First-principles data

MgAl$_2$GeN$_4$ (space group Pmn2$_1$), carriers: electrons by PBEsol, with the gap widened to HSE06's -> optical dielectric constant ε$_∞$ with the gap opened to match HSE06 4.2, ε$_{static}$ (E$_g$ widened to the HSE06 value) 8.3
alpha-gallium mononitride, carriers: electrons by PBEsol, with the gap widened to HSE06's -> optical dielectric constant ε$_∞$ with the gap opened to match HSE06 5.2, ε$_{static}$ (E$_g$ widened to the HSE06 value) 9.8
Sr$_3$CaO$_4$ (space group Pm$\bar{3}$m) by PBEsol, with the gap widened to HSE06's -> optical dielectric constant ε$_∞$ with the gap opened to match HSE06 3.4, ε$_{static}$ (E$_g$ widened to the HSE06 value) 190.4